| Compound | Case | Method | Remark | Result |
|---|---|---|---|---|
| F interstitial at the C54-TiSi2(111)/Si(001) interface | sheet concentration of 1.12×10¹⁴ atoms/cm² | r2SCAN | another sort of site lies lower; an idealized interface; this method failed its lab check | relative energy of an interstitial in bulk silicon (main interface site as zero) 1.99 eV; ΔE (interface interstitial minus main interface site) 0.00 eV; ΔE of the interstitial in bulk C54 TiSi2, referenced to the main interface site 3.25 eV; site energy of the impurity at a bulk Si lattice site in C54-phase TiSi2 with respect to the main interface site 2.70 eV |
| In substituting for Si at the NiSi(212)/Si(001) interface | sheet concentration of 1.69×10¹⁴ atoms/cm² | HSE06 | the contact is strongly strained; an idealized interface; the same calculation in r2SCAN failed its lab check | E(Si site, interior of Si) − E(main interface site) 1.46 eV; energy change on moving the impurity from the main interface site to a substitutional site in the third atomic layer of Si 0.82 eV; relative energy E_rel on a lattice site in the 1st atomic plane of Si (main interface site taken as zero) 0.00 eV; site energy for Si-site substitution in the third atomic plane of NiSi (referenced to the main interfacial site) 0.04 eV; energy for Si-site substitution in the NiSi interior with respect to the main interfacial site 0.81 eV |